DFT results

| compound | symmetry | case | method | ΔH_f (E_F = E_VBM + E_g/2) [eV] |
|---|---|---|---|---|
| InTe | R-3m | As on Te's site, in the growth that favours it most | r²SCAN+rVV10 with HSE06 band edges | 0.41 |